Calculated properties

## CsAlP2O7 (space group P21/c)
r²SCAN results
cell volume per atom: 13.5 A^3/atom

## CoBe2B (space group No. 62)
r²SCAN results
shear modulus G: 119 GPa
elastic modulus: 299 GPa